Simulation summary

* HgₓMn₁₋ₓSe (x = 0.25) (F4̄3m), random solid solution: HSE06 calculated band-gap energy 2.0 eV